Simulation summary

Hf2ZrTaS8 (C2/m), sheet, 2-layer stack by r2SCAN+D3(BJ)-ATM => cleaving energy 0.30 J/m2
Ni2TeSe3 (R-3m), sheet, 2 layers by r2SCAN+rVV10 => cleaving energy 0.47 J/m2
ZrSn4S10 (C2/m), sheet, 2-layer stack by rVV10 => cleaving energy 0.38 J/m2
CaSn2Br6 (C2/m), sheet, 2-layer stack by rVV10 => cleaving energy 0.24 J/m2
ZrSnS3Se (Cm), sheet, 1 layer by rev-vdW-DF2 => cleaving energy 0.34 J/m2
Zr2SSe3 (Pmn21), sheet, 1 layer by rVV10 => cleaving energy 0.36 J/m2
Ti2Sn3S4Se6 (Cm), sheet, 2 layers by rVV10 => cleaving energy 0.40 J/m2
MgTe (magnesium telluride) (R-3m), sheet, 1 monolayer by PET-MAD-S 1.6+D3(BJ) (machine-learned potential) => cleaving energy 0.20 J/m2